Simulation summary

When paramontroseite VO2 ((010) in-plane biaxial strain of -2.4%) is calculated with SevenNet-0 (machine-learned potential) (remark: doubtful: it relaxed to a cell whose proportions differ from the given one's by over 8%), the lowest zone-center optical phonon frequency (negative if imaginary) is 47.41 cm-1.
We ran r²SCAN on Ba2OsO6 (Fm-3m) and found that its energy above the convex hull is 42 meV per atom, its crystal binding energy relative to isolated atoms is 5.33 eV per atom, its D_calc is 6.73 g/cc and its formation energy per atom including spin-orbit coupling is -2.081 eV per atom.
When the point defect H_i in ordered ZrSe0.5S1.5 (C2/m) is calculated with HSE06, the E(+/0) - E_VBM is 1.33 eV and the E_CBM - E(+/0) is 0.01 eV.
When AgTiMoO6 (P1) is calculated with r²SCAN, the rate of change of the band gap with pressure is -23.9 meV/GPa, the calculated dE_g/d ln V is 1.97 eV, the calculated dE_g^dir/d ln V is 0.21 eV, the relative change in magnetic moment per unit volumetric strain, (dM/M)/(dV/V) is 0.14 and the bulk modulus of elasticity is 82.2 GPa.
We ran r²SCAN on a rock salt ZrN(100) slab (Fm-3m) and found that its γ_surf is 1.59 J m-2.
When the point defect H_i in GeSi2O6 (C2/c) is calculated with r²SCAN with HSE06 band edges, the ZPL (h⁺ capture at q = -1) is 4.35 eV, the relaxation energy for hole capture in charge state -1 is 2.53 eV, the emission peak energy for radiative hole capture in charge state -1 is 1.81 eV and the emission FWHM at 300 K for hole capture in charge state -1 is 0.99 eV.
When Rb3B6O10Cl (R3m) is calculated with r²SCAN, the zz component of the Rb electric-field-gradient tensor in its principal axis system is 4.15 ×10²¹ V/m², the EFG asymmetry parameter η at the Rb site is 0.06, the absolute value of the nuclear quadrupole coupling constant of rubidium is 13.4 MHz, the position of the highest-frequency peak in the rubidium NQR spectrum is 6.71 MHz, the zz component of the Cl electric-field-gradient tensor in its principal axis system is -0.76 ×10²¹ V/m² and the EFG asymmetry parameter η at the Cl site is 0.00.
We ran r²SCAN on ordered In0.5Ga0.5Sb (R3m) and found that its lowest zone-center optical phonon frequency (negative if imaginary) is 30.73 cm-1, its mean phonon thermal conductivity κ_ph at a temperature of 300 K is 11.56 W/(m K), its phonon thermal conductivity κ_ph in the plane normal to c at 300 K is 12.53 W/(m K) and its orientation-averaged phonon thermal conductivity at 300 K for isotopically pure material is 11.68 W/(m K). As measured, In0.5Ga0.5Sb (alloy, F-43m) has a thermal conductivity of 0.053 W/(cm K) (polycrystal, 300 K).
When the La0.5Bi0.5ScO3/Ba0.5Pb0.5Zr0.5Sn0.5O3 heterojunction, coherently strained to (001)-oriented Ba0.5Pb0.5Zr0.5Sn0.5O3 is calculated with a dielectric-dependent hybrid+SOC (remark: this method failed a lab check: barrier for electrons), the conduction band lineup (Ba0.5Pb0.5Zr0.5Sn0.5O3 measured from La0.5Bi0.5ScO3) is 0.002 eV.
We ran r²SCAN+SOC on p-type carriers in ordered Sn0.8Ge0.2Te0.8Se0.2 (R3m) (remark: The undoped crystal's own electrons and holes change the coefficient by 10 μV/K or more up to 10¹⁸ per cm³ at 300 K, up to 10¹⁹ at 600 K and up to 10²⁰ at 900 K, and the second set's often at heavier doping and lower temperature too. Those values, of which some even have their sign reversed, hang on the gap, and on giving electrons and holes the same relaxation time. r2SCAN usually makes a gap too narrow. HSE06 gives these bands a gap of 0.17 eV) and found that its Seebeck coefficient at 300 K and a carrier concentration of 1e+18 cm⁻³ is 125 μV/K, its Seebeck coefficient at 300 K and a carrier concentration of 1e+19 cm⁻³ is 129 μV/K and its Seebeck coefficient at 300 K and a carrier concentration of 1e+20 cm⁻³ is 74 μV/K.
We ran MACE-MPA-0 (machine-learned potential) on CsMnFeCl6 (P-31m) and found that its G_VRH is 6.63 GPa, its Young's modulus (Voigt–Reuss–Hill average) is 17.68 GPa, its ω_max(Γ) of the simulation cell is 281.8 cm-1, its ΔE vs. P312 order is 5.803 meV per atom, its ν_H is 0.333 and its longitudinal sound velocity v_l (polycrystalline) is 3.199 km/s.
We ran MS2 on NbSn2S2Se4 (P3m1) (+2.4% biaxial strain parallel to (0001), zero out-of-plane strain) and found that its calculated E_g is 0.00 eV.
We ran r²SCAN on MgZnHfO4 (Imma) (absolute temperature 600 K) and found that its lattice thermal conductivity along the a axis within a single 100 nm grain is 3.4 W/(m K), its single-grain lattice thermal conductivity κ_l (b axis, 100 nm grain) is 4.5 W/(m K) and its phonon thermal conductivity in the c direction inside one 100 nm grain is 2.9 W/(m K).
We ran HSE06 on LaGaOTe2 (Pca21) and found that its D_calc is 6.282 g/cc, its average distance from each atom to its closest neighbor is 2.515 Å, its cell length a is 6.129 Å, its lattice constant b is 13.46 Å, its unit-cell parameter c is 6.150 Å and its average Te-site bond length (first coordination sphere) is 2.625 Å.
When P63/mmc Hf(0001)/P63/mmc LiO(0001) is calculated with r²SCAN+rVV10 (remark: this method failed a lab check: work of separation), the interface separation energy is 10.78 J m-2.
When a UCo(110) slab (I213) (4.4 Å thick film) is calculated with SOGGA, the highest spin magnetic moment among all atomic sites is 1.136 μB.
We ran r²SCAN on CoRhAs6 (C2/m) and found that its mean Bader charge on cobalt atoms is 0.16 e, its mean Bader charge on rhodium atoms is -0.14 e and its mean Bader charge on arsenic atoms is 0.00 e.
When Ga substituting for Al in RuCu3Al4 (P4/mmm) (1 in 16) is calculated with GGA-PBEsol, the DOS within ~0.4 eV of E_F is 0.344 states/eV per atom.
When TiTa2W3N6 (P3m1) is calculated with r²SCAN, the calculated E_g is 0.00 eV.
We ran r²SCAN on Sr2Al3O6F (P-1) and found that its CBM effective mass is 0.45 mₑ.
We ran r²SCAN+rVV10 on La6Bi3SbSe2 (C2/m) and found that its zz component of the Sb electric-field-gradient tensor in its principal axis system is -2.16 ×10²¹ V/m², its EFG asymmetry parameter η at the Sb site is 0.13, its absolute value of the nuclear quadrupole coupling constant of antimony is 28.4 MHz, its position of the highest-frequency peak in the antimony NQR spectrum is 8.48 MHz, its zz component of the Se electric-field-gradient tensor in its principal axis system is -1.42 ×10²¹ V/m² and its EFG asymmetry parameter η at the Se site is 0.08.
We ran r²SCAN on Ba3Zn9Al2 (Immm) and found that its real dielectric function ε_1(633 nm) is -6.7 and its imaginary permittivity ε″ at 633 nm is 21.
When Li2CaAl2Ge2 (R-3m) is calculated with r²SCAN, the absorptive part of the interband relative permittivity at 3 eV is 24 and the absorptive part of the interband relative permittivity at 5 eV is 6.5.
When IrTeSe4 (C2/m) is calculated with r²SCAN+rVV10, the absorption cross section per particle volume (C_abs/V) for a small sphere immersed in water, 400 to 700 nm is 12 μm²/μm³ and the absorption cross section per particle volume (C_abs/V) for a small sphere immersed in water, 700 to 1350 nm is 4.0 μm²/μm³.
When HfW2C3 (P-3m1) is calculated with GGA-PBEsol, the ΔH_f is -0.26 eV per atom.
When BaNi2Ga (P63/mmc) is calculated with r²SCAN, the ρλ product along the least favorable axis is 64.3 ×10⁻¹⁶ Ω m².
When ordered Sc0.75In0.25N (Pmmm) ((010) in-plane biaxial strain of +2.4%) is calculated with r²SCAN, the cell length a is 3.302 Å, the lattice constant b is 4.485 Å, the unit-cell parameter c is 6.571 Å, the D_calc is 5.217 g/cc, the average distance from each atom to its closest neighbor is 2.243 Å and the minimum first-shell coordination distance d_min of Sc is 2.243 Å.
When Fe3Al (I4/mmm) (FM spin arrangement) is calculated with GGA-PBEsol, the calculated E_g is 0.00 eV. Measurements on Fe3Al (Fm-3m) find a band gap of 0 eV (metallic, no gap).
When MgAs2O6 (P-31m) (-1.6% uniaxial strain parallel to [11-20]) is calculated with SevenNet-l3i5 (machine-learned potential) (remark: without LO-TO splitting), the ω_max(Γ) is 702 cm-1.
We ran r²SCAN on ZnSnAsP (I212121) and found that its effective e_33 along the optimum direction is 0.07 C/m2, its maximum longitudinal piezoelectric coefficient d_33* is 0.7 pC/N, its maximum shear piezoelectric coefficient d is 1.4 pC/N, its magnitude of the piezoelectric charge constant under hydrostatic pressure is 0.0 pC/N, its maximum longitudinal piezoelectric voltage coefficient is 5.5 mV m/N and its highest electromechanical coupling constant K² (thickness mode) is 0.0 %.
We ran r²SCAN on Ba3IrC4 (C2/m) and found that its N_5d(E_F) of Ba in states/(eV·Ba atom) is 0.55, its N_5d(E_F) of Ir in states/(eV·Ir atom) is 0.15 and its N_2p(E_F) of C in states/(eV·C atom) is 0.18.
When π-Mg3FeAl9Si5 is calculated with r²SCAN, the zz component of the Mg electric-field-gradient tensor in its principal axis system is -0.25 ×10²¹ V/m², the EFG asymmetry parameter η at the Mg site is 0.70, the absolute value of the nuclear quadrupole coupling constant of magnesium is 1.20 MHz, the position of the highest-frequency peak in the magnesium NQR spectrum is 0.334 MHz, the zz component of the Fe electric-field-gradient tensor in its principal axis system is 0.71 ×10²¹ V/m² and the EFG asymmetry parameter η at the Fe site is 0.00.